First-principles data

Crystal & Space group & Method & Volumetric mass density [g/cm3] & Cohesive energy per atom [eV per atom] \\
\hline
sodium yttrium carbonate & P222, No. 16 & DFT-r2SCAN & 2.34 & 5.97 \\